cubic antiperovskite Ca3SnO by r2SCAN meta-GGA → unit cell volume (5 atoms) 112.4 Å³